{"compound": "CuAlTe2", "space_group": "#122", "method": "DD-RSH-CAM with spin-orbit coupling", "calculated excess of the least direct gap over the band gap by DD-RSH-CAM [eV]": 0.05}
{"compound": "ZnBe2Te3", "space_group": "#9", "method": "DD-RSH-CAM with spin-orbit coupling", "calculated excess of the least direct gap over the band gap by DD-RSH-CAM [eV]": 0.55}
{"compound": "Tl3VS4", "space_group": "I-43m", "method": "DD-RSH-CAM with spin-orbit coupling", "calculated excess of the least direct gap over the band gap by DD-RSH-CAM [eV]": 0.11}
{"compound": "Cd4Te3S", "space_group": "#156", "method": "DD-RSH-CAM with spin-orbit coupling", "calculated excess of the least direct gap over the band gap by DD-RSH-CAM [eV]": 0.00}